Computed values

compound, space group, functional, result
Y5Sb4S, "R-3m, rhombohedral", r²SCAN, "unit cell volume (hexagonal axes, 30 atoms) 842.7 Å³; volume per atom 28.09 Å³"
Y2AgGa, "Amm2, orthorhombic", MACE-MPA-0 (machine-learned potential), cell volume 196.1 Å³; number of atoms in the cell 8
Ru3Ag, "Cmmm, orthorhombic", MACE-MPA-0 (machine-learned potential), volume of the conventional unit cell 116.5 Å³; number of formula units Z 2; volume per atom 14.57 Å³
YAg2Au8, "C2/m, monoclinic", r²SCAN, conventional cell volume 402.2 Å³; number of atoms in the cell 22